DFT results

Within rev-vdW-DF2, monoclinic PtZrTiSe₆ in Cm is found to have a cell volume of 410.8 Å³ and a number of atoms in the cell of 18.